Computed values

Task: estimate the r²SCAN result for Sc3SiC (P4/mbm).
Answer: average Bader volume of Sc 11.4 Å³, average Bader volume of Si 35.5 Å³ and average Bader volume of C 16.7 Å³